Task: estimate the r2SCAN+D3(BJ) result for Nb2ReS6 (space group Cm).
Answer: unit cell volume 332.1 Å³, number of atoms in the cell 18 and volume per atom 18.45 Å³

Q: What does MACE-MPA-0 (machine-learned potential) give for Ga₃AgSc₂ (space group P3m1)?
A: The unit cell volume (Z = 1) is 111.6 Å³.

Task: estimate the r2SCAN+U result for Pu₃BiK₄O₁₂ (space group P1̄).
Answer: unit cell volume 314.6 Å³, number of atoms in the cell 20 and volume per atom 15.73 Å³

Task: estimate the PBEsol+D3 result for ZnMg₅Se₆ (space group Cmmm).
Answer: unit cell volume (24 atoms) 474.6 Å³

Task: estimate the r2SCAN+D4 result for zinc blende LiCl.
Answer: unit cell volume (8 atoms) 160.7 Å³

Task: estimate the PET-OMat-S (machine-learned potential) result for Zr4PtPd3SiGe3 (space group Pm).
Answer: unit cell volume (12 atoms) 206.3 Å³

Task: estimate the GGA-PBE result for CoW₂C₂ (space group P4/mbm).
Answer: unit cell volume (Z = 2) 102.1 Å³

Q: What does GGA-PBEsol give for LaLuAl2O6 (space group P-3m1)?
A: The unit cell volume (Z = 1) is 122.9 Å³.

Task: estimate the PET-OMat-S (machine-learned potential) result for ordered In₀.₇₅Al₀.₂₅N (space group R3̄m).
Answer: unit cell volume (hexagonal axes, 24 atoms) 285.3 Å³ and volume per atom 11.89 Å³

Q: What does r2SCAN+rVV10 give for In₁₆Cd₇HfGe₈As₃₂ (space group I4̄2m)?
A: The unit cell volume is 3411 Å³ and the number of formula units Z is 2.

Task: estimate the r2SCAN meta-GGA result for A15 V₃Ge.
Answer: unit cell volume 106.2 Å³ and number of atoms in the cell 8

Task: estimate the r2SCAN+rVV10 result for Ni2GaAlS5 (space group Pmc21).
Answer: unit cell volume 645.5 Å³, number of formula units Z 4 and volume per atom 17.93 Å³